Calculated properties

Calculations on SrAu5In (space group I-4m2) with r2SCAN yield an ε2^inter(0.5 eV) of 60, an ε2^inter(0.75 eV) of 56, an ε2^inter(1 eV) of 45, an ε2^inter(1.25 eV) of 30, an ε2^inter(1.5 eV) of 26 and an ε2^inter(2 eV) of 22.
Calculations on In4MgCaS8 (space group R3m) with r2SCAN yield a C11 of 101 GPa, a C12 of 57.1 GPa, a C13 of 47.7 GPa, a C33 of 96.7 GPa, a C44 of 14.6 GPa and a C14 of 10.2 GPa.
With r2SCAN+U, we obtain for Li2MnSn3O8 (space group R-3m) an avg. Bader charge (Li) of 0.91 e, an avg. Bader charge (Mn) of 1.52 e, an avg. Bader charge (Sn) of 2.50 e and an avg. Bader charge (O) of -1.36 e.
Calculations on Zr2RhIn (space group P4/mmm) with r2SCAN (remark: metallic, and in good metals electrons carry most of the heat) yield a bulk modulus divided by modulus of rigidity of 2.47, a compressional wave velocity of 4.71 km/s, a vt of 2.42 km/s, a Debye sound velocity vD of 2.71 km/s, a Debye temperature θD of 298 K and an amorphous limit of the lattice thermal conductivity of 0.72 W/(m K).
Calculations on C15H16AlN3O (space group P-1) with r2SCAN+rVV10 yield an absolute value of the nuclear quadrupole coupling constant of oxygen of 9.14 MHz and a highest NQR transition frequency for O of 2.74 MHz.
With r2SCAN+rVV10 with HSE06 band edges, we obtain for As vacancy in Rb2Mg5As4 (space group Cmcm) (site 8f at 0 0.27 0.1) a (2+/1+) defect level above the top of the valence band of 0.41 eV, a (2+/1+) defect level below the bottom of the conduction band of 1.69 eV, a (1+/0) defect level above the top of the valence band of 1.75 eV and a (1+/0) defect level below the bottom of the conduction band of 0.36 eV.
With r2SCAN, we obtain for a (100) slab of ZnCuMg4 (thickness ~13 Å, Cd replacing the outermost Mg atoms) a vacuum work function of 4.03 eV.
With r2SCAN, we obtain for Cd3Er (space group Cmcm) a bandwidth of hyperbolic dispersion of 0.00 eV and an absorptive part ε2 of the interband dielectric function averaged from 800 to 2500 nm of 37.
With r2SCAN, we obtain for Sc2SbS (space group R-3m) an average volume per atom of 21.3 A^3/atom.
Calculations on C13H13N3O (space group Pc) with r2SCAN + SOC yield a magnitude of the valence-band spin splitting of 0.00 meV and a SOC-induced conduction-band spin splitting of 0.00 meV.
With r2SCAN+rVV10 with HSE06 band edges, we obtain for the Pna21 ZnSiN2(010)/I-42m Zr3GeO8(001) heterojunction a valence band offset Ev(ZnSiN2) − Ev(Zr3GeO8) of 1.31 eV and a conduction band offset Ec(ZnSiN2) − Ec(Zr3GeO8) of 0.47 eV.
With r2SCAN+U+rVV10, we obtain for VCdKCl6 (space group Cc) an n-type DOS effective mass of 13 mₑ, an effective density of states in the conduction band at room temperature of 1.2e+21 per cm³, an energy distance to the next-lowest conduction band with the same spin orientation of 0.00 eV, an effective hole mass of 18 mₑ, a hole DOS effective mass of 11 mₑ and a hole effective density of states (Nv) at room temperature of 8.6e+20 per cm³.